Simulation summary

We ran HSE on MgSO4 (Cmcm) and found that its computed band gap is 7.79 eV.

When MgIn2F4 (magnesium indium fluoride) (C2/c) is calculated with r²SCAN, the shear modulus of elasticity is 10.9 GPa, the Young modulus is 28.2 GPa, the Poisson's coefficient ν is 0.30, the ρ is 4.71 g/cm³, the inverse volume compressibility is 21.5 GPa and the universal anisotropic index is 16.

We ran HSE on Sc2TaNbGe2 (scandium tantalum niobium germanide) (P-4m2) and found that its lowest optical phonon frequency at Γ (imaginary shown as negative) is 119.0 cm^-1.

We ran HSE06 with spin–orbit coupling on electrons in the conduction band of Cs2GeCl6 (Fm-3m) and found that its S (300 K, doping 1e+18 cm⁻³) is -426 μV/K, its S (300 K, doping 1e+19 cm⁻³) is -234 μV/K, its S (300 K, doping 1e+20 cm⁻³) is -81 μV/K and its S (300 K, doping 1e+21 cm⁻³) is -19 μV/K.

We ran r²SCAN+D3(BJ)-ATM on the (11-20) surface of In5N3P2 (R3m) (thickness t = 5.6 Å) and found that its VBM depth below vacuum is 5.19 eV.

When LaRhZnGe2 (I-4m2) is calculated with HISS+SOC, the density of states within about 0.2 eV of the Fermi energy is 0.349 states/eV per atom.

We ran r²SCAN on the (11-20) surface of MoNi2Si3 (molybdenum nickel silicide) (R3m) (thickness t = 7.5 Å) and found that its density of states within about 0.2 eV of the Fermi energy is 0.623 states/eV per atom.

We ran evGW0@r²SCAN on Y2InGaAl3As7 (Cm) and found that its computed lowest direct bandgap is 1.836 eV.